{"compound": "BaHf(BO3)2", "space_group": "R-3, no. 148", "system": "temperature: 300", "method": "r2SCAN", "τ_4ph⁻¹/τ_tot⁻¹ for heat-carrying modes (r2SCAN-BTE, T = 300 K) [%]": 34}